DFT results

Q: What does DFT (PBEsol) give for In3AlN2P2 (Pmm2)?
A: The cell volume is 148.1 Å³ and the number of formula units Z is 1.